Task: estimate the PET-MAD-S 1.6 (machine-learned potential) result for Ge5 Si11 (Pm).
Answer: volume of the unit cell (16 atoms) 335.0 Å³

Q: What does HSE06+D3(BJ) give for S2 Se2 Te2 Zr3 (P3m1)?
A: The unit-cell volume is 219.3 Å³ and the number of formula units Z is 1.

Q: What does SG4 give for C6 Nb1 Ti5 (P$\bar{3}$m1)?
A: The conventional cell volume is 120.9 Å³ and the number of atoms in the cell is 12.

Task: estimate the r2SCAN result for Os1 Sb1 Se1 (P2$_{1}$/c).
Answer: volume of the unit cell (Z = 4) 241.9 Å³ and volume per atom 20.16 Å³

Task: estimate the MACE-MPA-0 (machine-learned potential) result for B4 Nb2 Sc1 V1 (Amm2).
Answer: conventional cell volume (Z = 2) 177.2 Å³

Q: What does r2SCAN give for ScPdPtIn (F-43m)?
A: The conventional cell volume is 279.2 Å³, the number of atoms in the cell is 16 and the volume per atom is 17.45 Å³.

Q: What does HSE06 give for Cd1 Pb2 Se1 Te2 (C2/m)?
A: The unit cell volume is 747.3 Å³, the number of formula units Z is 4 and the volume per atom is 31.14 Å³.

Q: What does r2SCAN+rVV10 give for LaRhIn2 (Cmcm)?
A: The volume of the unit cell is 365.8 Å³ and the number of formula units Z is 4.